Simulation summary

When F4 Mn1 in I4$_{1}$/a is calculated with r2SCAN+U, the per cent change in a-axis length for a unit-cell volume change of 1 per cent is -0.04 and the percent expansion of the c axis for 1% volume expansion is 1.08.
We ran r²SCAN on Al1 Fe1 Mn1 Ta1 in F$\bar{4}$3m and found that its G-modulus is 71.8 GPa, its Young's modulus E is 186 GPa, its Poisson's ratio is 0.29, its theoretical density is 9.24 g/cm3, its incompressibility K is 150 GPa and its A$_{U}$ is 1.9.
We ran r²SCAN on MgRu5Al6 in Immm and found that its ΔE$_{f}$ is -0.69 eV/atom.
When a configurationally random alloy of SiSSe in Ibam is calculated with r2SCAN+rVV10, the average volume per atom is 26.3 Å^3/atom.
We ran r2SCAN+rVV10 shifted to the HSE06 gap on Li1 O2 Sb1 in P2$_{1}$/c and found that its n$_{∞}$ is 1.97, its high-frequency dielectric constant ε$_{∞}$ is 3.89, its n(589 nm) is 2.04, its Δn(λ → ∞) is 0.087, its birefringence Δn at 589 nm is 0.104 and its Abbe no. is 20.
When N$_{Te}$-H$_{i}$ in Te1 Zn1 in F$\bar{4}$3m is calculated with r²SCAN (remark: the host may rearrange around N_Te–H_i(-2)), the (2-/0) thermodynamic transition level above the valence band edge is 1.64 eV.
When Ga4 Y1 in P2$_{1}$/m is calculated with r²SCAN, the ε$_{2}$ at 0.5 eV excluding the intraband (Drude) term is 32, the ε$_{2}$ at 0.75 eV excluding the intraband (Drude) term is 23, the ε$_{2}$ at 1 eV excluding the intraband (Drude) term is 24, the ε$_{2}$ at 1.25 eV excluding the intraband (Drude) term is 33, the ε$_{2}$ at 1.5 eV excluding the intraband (Drude) term is 34 and the ε$_{2}$ at 2 eV excluding the intraband (Drude) term is 29.
We ran r²SCAN on Ba1 F12 Nb2 in P1 and found that its dimensionless Fröhlich coupling strength for electrons is 32.0, its Fröhlich coupling constant α for holes is 28.9 and its ⟨ħω_LO⟩ is 39 meV.
We ran r2SCAN+rVV10 on As2 Pb1 Se4 in R$\bar{3}$m and found that its n-type DOS effective mass is 0.22 m_0, its conduction-band effective DOS at 300 K is 2.5e+18 cm^-3, its energy separation between the two lowest conduction bands is 0.69 eV, its effective hole mass is 0.60 m_0, its m*$_{DOS}$,h is 1.2 m_0 and its valence-band effective DOS at 300 K is 3.3e+19 cm^-3.
We ran r2SCAN+rVV10 on non-crystalline C:H (42 at.% H, 1.944 g/cm3) (remark: a learned potential made the glass; the glass is under strong stress) and found that its constant-volume specific heat (harmonic approximation, 100 K) is 0.214 J/g·K, its constant-volume specific heat (harmonic approximation, 150 K) is 0.396 J/g·K, its constant-volume specific heat (harmonic approximation, 200 K) is 0.587 J/g·K, its constant-volume specific heat (harmonic approximation, 250 K) is 0.784 J/g·K, its constant-volume specific heat (harmonic approximation, 300 K) is 0.982 J/g·K and its constant-volume specific heat (harmonic approximation, 400 K) is 1.36 J/g·K.
When Cl2 N1 Sc2 in P$\bar{3}$m1 is calculated with vdW-DF3-opt2, the ΔE$_{f}$ is -2.24 eV/atom.
When F2 La1 O2 Y1 in P4mm is calculated with r2SCAN+D3(BJ), the highest Γ-point phonon frequency of the simulation cell is 585.1 1/cm.
We ran GGA-PBEsol on rhombohedral LaFeO$_{3}$ (ε_[11$\bar{2}$0] = -1%, uniaxial) and found that its magnetization M is 0.58 μB/atom. Measurements on unstrained LaFeO3 (orthorhombic perovskite, Pnma) find a saturation moment per atom of 0.0088 μB (single crystal, in a saturating field, weak ferromagnetic moment of canted antiferromagnet, bulk).
When Ag3SbS4 in Pmn21 is calculated with r²SCAN, the mean optical dielectric constant is 7.95.
When Re$_{Mo}$ in 3R-MoSe$_{2}$ is calculated with r2SCAN+rVV10 with HSE06 band edges, the unpaired electron number in the q = +1 state is 0.00 and the unpaired electron number in the q = 0 state is 1.
We ran r²SCAN on Cu1 Ni1 Pt1 Ta1 in I$\bar{4}$m2 and found that its Ta 5d projected DOS at the Fermi level (states/eV per Ta atom) is 0.92, its Ni 3d projected DOS at the Fermi level (states/eV per Ni atom) is 0.48, its Pt 5d projected DOS at the Fermi level (states/eV per Pt atom) is 0.18 and its Cu 3d projected DOS at the Fermi level (states/eV per Cu atom) is 0.058.
We ran GGA-PBEsol on Co5 Ti1 in Cmmm (remark: without LO-TO splitting) and found that its highest phonon wavenumber at q = 0 (without LO–TO splitting) is 290 1/cm.
We ran r²SCAN on Ag2 Al2 Au3 in C2/m and found that its N(E$_{F}$) is 0.26 per eV per atom.
When Ag4 Ga4 Sr3 in Immm is calculated with r²SCAN, the magnetization M is 0.00 μB/atom.
When Ca2 Ga1 Ge3 Ir4 in P$\bar{4}$m2 is calculated with r²SCAN, the N(E$_{F}$) is 0.39 per eV per atom.
When O4 Ta1 V1 in I4$_{1}$md is calculated with r2SCAN+U, the average volume per atom is 11.1 Å^3/atom.
When ScZr3N in Pm-3m is calculated with the RPA on formation and cohesion (on r2SCAN's orbitals) (remark: from hcp Zr), the ΔE$_{f}$^RPA is -0.726 eV/atom.
When Er on Ag's site in AgInS2 in R-3m is calculated with r2SCAN with HSE06 band edges (remark: further charges may be stable; 4f levels left out), the (+/2+) thermodynamic transition level above the valence band edge is 0.87 eV, the (+/2+) thermodynamic transition level below the conduction band edge is 0.04 eV, the (0/+) thermodynamic transition level above the valence band edge is 0.90 eV and the (0/+) thermodynamic transition level below the conduction band edge is 0.01 eV.
When Hf1 Mn1 Sb2 (01$\bar{1}$2) in P$\bar{3}$m1 is calculated with r²SCAN, the workfunction is 4.46 eV.